Computed values

Hf3Zr3NiBi2 (P-62m); r2SCAN; orbital-resolved DOS at E_F for Hf 5d (eV⁻¹ per Hf atom): 0.70; orbital-resolved DOS at E_F for Zr 4d (eV⁻¹ per Zr atom): 0.87; orbital-resolved DOS at E_F for Ni 3d (eV⁻¹ per Ni atom): 0.44; orbital-resolved DOS at E_F for Bi 6s (eV⁻¹ per Bi atom): 0.005; orbital-resolved DOS at E_F for Bi 6p (eV⁻¹ per Bi atom): 0.048
Rb8As2Se (No. 71); r²SCAN+rVV10; mean atomic volume: 38.3 Å³/atom
zinc-blende BeS (F-43m), -1.5% biaxial strain in the (111) plane, other dimensions held; PBEsol; theoretical direct band gap: 5.369 eV
AgMgCrF6 (P-31c); r²SCAN+U; energy separation between the spin-up and spin-down valence band maxima: 0.08 eV; spin splitting between the conduction band edges: 0.40 eV